Computed values

When C1 Ga2 Ru2 Y2 (C2/m) is calculated with r2SCAN meta-GGA, the worst-axis ρ0λ is 46.3 ×10⁻¹⁶ Ω m².

We ran r2SCAN meta-GGA on Zr3Ni2PtAl3 (P-62m) and found that its worst-axis ρ0λ is 24.5 ×10⁻¹⁶ Ω m².

We ran r2SCAN meta-GGA on Ga6 La1 Ni4 (P-6m2) and found that its worst-axis ρ0λ is 18.6 ×10⁻¹⁶ Ω m².

When Pd4 Ta1 Zr1 (Cmmm) is calculated with r2SCAN meta-GGA, the worst-axis ρ0λ is 21.0 ×10⁻¹⁶ Ω m².